DFT (PBEsol) gives ordered ScSe0.5S0.5 [P4/mmm, tetragonal] an orientation-averaged linear thermal expansion coefficient αL(300 K) of 14.26 10⁻⁶/K, a Grüneisen constant γ at 300 K of 2.019, a constant-pressure heat capacity at 300 K of 48.10 J/(mol K) and an entropy at 298.15 K of 61.64 J/(mol K).
r²SCAN, harmonic, at constant volume gives Pt1 Sc1 Zn1 [Cmcm, orthorhombic] a Cv (r2SCAN, harmonic, T = 298 K) of 71.1 J/(mol K).
DFT (PBEsol) gives ordered BaTe0.5Se0.5 [P4/mmm, tetragonal] an orientation-averaged linear thermal expansion coefficient αL(300 K) of 15.61 10⁻⁶/K, a Grüneisen constant γ at 300 K of 1.573, a constant-pressure heat capacity at 300 K of 50.20 J/(mol K) and an entropy at 298.15 K of 97.34 J/(mol K).
DFT (PBEsol) predicts that ScTaO4 [I-4m2] has a wavenumber of the lowest-lying optical phonon at the Brillouin zone centre (negative if imaginary) of 109.2 1/cm, an orientation-averaged linear thermal expansion coefficient αL(300 K) of 3.455 10⁻⁶/K, a Grüneisen constant γ at 300 K of 0.727, a constant-pressure heat capacity at 300 K of 113.22 J/(mol K) and an entropy at 298.15 K of 114.18 J/(mol K).